compound, symmetry, case, method, remark, result
β-Ga2O3, -, complex formed by magnesium at the gallium position and carbon at the oxygen position, hybrid DFT (HSE06), the host may rearrange around C_O–Mg_Ga(+1); the host may rearrange around C_O(+2), binding energy Eb for (C_O–Mg_Ga) (q = +1) from C_O (q = +2) + Mg_Ga (q = -1) (isolated defects minus complex) 0.87 eV
Al2 Au3 Hf2 Ni1, P3m1, -, DFT (r2SCAN), -, Vzz(Ni) 3.28 ×10²¹ V/m²; nickel electric field gradient (EFG) asymmetry parameter 0.00; abs(CQ) for Ni 12.8 MHz; highest NQR transition frequency for Ni 6.42 MHz
Cs1 F6 Mg1 Mo1, Imma, -, hybrid DFT (HSE06), -, calculated bandgap energy 3.93 eV
Bi1 O4 Sm1, C2/c, -, DFT (r2SCAN), -, mean atomic volume 13.8 Å^3/atom
B1 Cd1 Li1 O3, P-1, at 300 K, DFT (r2SCAN), -, phonon frequency at which cumulative κ_lat reaches 50% of the total 50 cm⁻¹; phonon frequency at which cumulative κ_lat reaches 90% of the total 99 cm⁻¹
baddeleyite (ZrO2), -, complex formed by strontium at the zirconium position and aluminum at the zirconium position, hybrid DFT (HSE06), the host may rearrange around Al_Zr–Sr_Zr(0), μ_spin(q = 0) 1 μ_B
NaCaBiO3, C2/c, -, r2SCAN shifted to the HSE06 gap, -, direct absorption edge (α = 1 μm⁻¹) 3.12 eV; calculated absorption onset relative to the band gap 0.04 eV; direct absorption edge (α = 10 μm⁻¹) 3.45 eV; α at 589 nm (direct transitions only) 0.00 per μm; theoretical maximum power conversion efficiency of a 0.5 μm thick solar cell from direct absorption 3.2 %
SrPd4P2, Cmmm, -, DFT (r2SCAN), -, unscreened free-carrier plasma energy ħω_p 3.95 eV; minimum Drude plasma frequency over polarization directions 3.72 eV; first (lowest) plasmon energy 13.99 eV; plasmonic figure of merit −ε′/ε″ at 633 nm 0.11; αs (opaque sample) 42 %; visible transmittance T_vis at a film thickness of 10 nm 33 %
2H-WSe2, P63/mmc, complex formed by molybdenum at the tungsten position and chlorine at the selenium position, hybrid DFT (HSE06), -, binding energy Eb for Fermi energy at the valence band edge (isolated defects minus complex) 0.05 eV; binding energy Eb for Fermi energy at mid-gap (isolated defects minus complex) 0.05 eV; binding energy Eb for Fermi energy at the conduction band edge (isolated defects minus complex) 0.32 eV; binding energy Eb for neutral pair from neutral constituents (isolated defects minus complex) 0.32 eV
F1 H1 Hg1 O1, P212121, "zinc at the mercury position, 1 in 8", r2SCAN+D3(BJ), -, substitution energy E_sub -2.56 eV
Gd1 O8 Tl1 W2, P-3m1, -, DFT (r2SCAN), -, Gd-projected spin moment magnitude from a calculation with spin-orbit coupling 6.83 μ_B; net spin moment with SOC 6.97 μB per formula unit
Co1 La2 Mg4 Pd1, Amm2, -, DFT (r2SCAN), -, net magnetization 0.16 Bohr magnetons per atom
Al1 O4 V1 (001), C2/m, 18.1 Å film, DFT (r2SCAN), -, surface ionisation energy 7.40 eV
K2 N4 Ni1 O12, Cc, -, r2SCAN+U, -, elastic constant C46 0.1 GPa
Y4US7, Cm, -, DFT (r2SCAN), -, U-projected spin moment magnitude from a calculation with spin-orbit coupling 2.29 μ_B
Co1 Nb1 Ru1, P63/mmc, Mössbauer signal from 99Ru nuclei, DFT (r2SCAN), -, Ru isomer shift relative to Ru metal 0.06 mm/s; signed quadrupole coupling constant (QCC) of Ru -0.02 mm/s